Simulation summary

Formula  Symmetry  Functional  V/N [Å³/atom]
CaSrZn  P4/mmm, No. 123  DFT-r2SCAN  33.7
BRe₂Ta  Cmcm, No. 63  DFT-PBEsol  12.9